Simulation summary

compound	space group	functional	cell volume V [Å³]	number of atoms in the cell
Mg₁₄AgIn	#123	r2SCAN meta-GGA	350.1	16